Q: What does PBEsol give for tetragonal Ta2CrAg [P4/mmm, no. 123]?
A: The energy of formation is 0.2 eV/atom.

Task: estimate the r²SCAN result for a tetragonal LaPt2In7(103) slab [I4/mmm, no. 139] (terminated by La over In and, on the other side, terminated by In over In, In and Pt).
Answer: mean surface energy 0.94 J/m² and mean tensile surface stress averaged over directions 1.1 N/m

Task: estimate the r²SCAN result for hexagonal Sc3Pt3Zn2 [P6_3/mcm, no. 193].
Answer: interband ε2 (3 eV) 13 and interband ε2 (5 eV) 9.0

Q: What does r2SCAN with HSE06 band edges give for an As_Ti center in monoclinic TiAs2O7 [C2/c, no. 15] (remark: further charges may be stable)?
A: The zero phonon line (hole capture at charge -1) is 3.18 eV, the relaxation energy (hole capture at charge -1) is 0.94 eV, the mean phonon energy (hole capture at charge -1) is 79 meV, the lower bound on the Huang Rhys factor (hole capture at charge -1) is 12.0, the classical barrier to nonradiative capture (hole capture at charge -1) is 1.33 eV and the emission peak if radiative (hole capture at charge -1) is 2.24 eV.

Q: What does HSE06 give for tetragonal BaSr4Au2O8 [I4/mmm, no. 139]?
A: The electronic permittivity is 4.12, the refractive index is 2.03, the birefringence is 0.177, the reflectance below the gap is 0.115 and the electronic polarisability is 28.5 Å³ per formula unit.

Task: estimate the HSE06 result for Ti6Co2NiPd3 [Cmmm].
Answer: volume 14 Å³/atom

Q: What does r²SCAN give for tetragonal TaPd5Al [P4/mmm, no. 123]?
A: The states at the Fermi level is 0.32 per eV per atom.

Q: What does r2SCAN+rVV10 give for TlHgAsS3 [Cmce]?
A: The nearest neighbours (As–S) is 2.23 Å, the nearest neighbours (Hg–S) is 2.49 Å and the nearest neighbours (Tl–S) is 3.10 Å.